Computed values

compound  space group  theory  result
PtSb3Th  Pbcm, no. 57  DFT-r2SCAN  unit cell volume 1028 Å³; number of formula units Z 8
CHf2Mn2Si2  I4/mmm, no. 139  DFT-PBEsol  unit cell volume (14 atoms) 186.5 Å³
CuO2V  C2/m, no. 12  r2SCAN+U  unit cell volume 90.48 Å³; number of formula units Z 2; volume per atom 11.31 Å³
MoSi2-type Hf2Cu  I4/mmm  DFT-PBEsol  unit cell volume (Z = 2) 108.1 Å³
Hf4PdRh  Cmmm, no. 65  DFT-PBEsol  unit cell volume (Z = 2) 221.9 Å³
ClSeY  Pmmn, no. 59  r2SCAN+D3(BJ)  unit cell volume (Z = 2) 171.1 Å³
Ge3Pb2  R-3m, no. 166  DFT-r2SCAN  unit cell volume (hexagonal axes, 30 atoms) 871.0 Å³
SrCaMg2O8  P-1  DFT-PBEsol  unit cell volume (12 atoms) 137.4 Å³; volume per atom 11.45 Å³